Computed values

We ran r²SCAN on SrAl2S4 (space group Cccm, no. 66) (at 300 K) and found that its upper cut-off frequency enclosing 50% of the integrated spectral thermal conductivity κ(ω) is 85 cm^-1 and its upper cut-off frequency enclosing 90% of the integrated spectral thermal conductivity κ(ω) is 266 cm^-1.

When a F–Hf defect pair (F_i–Hf_Zr) in monoclinic ZrO2 is calculated with PBE0 (remark: Hf_Zr–F_i(+1) can rearrange into a lower defect; Hf_Zr–F_i can rearrange into a lower defect; F_i(+1) can rearrange into a lower defect; F_i can rearrange into a lower defect), the E_b (energy released on pairing) for Hf_Zr× + F_i• → (Hf_Zr–F_i)• is 0.01 eV.